Calculated properties

* SbBO3, P atom occupying a Sb lattice site in a sheet, 1 of 6 replaced: HISS (remark: doubtful) electron affinity χ 1.86 eV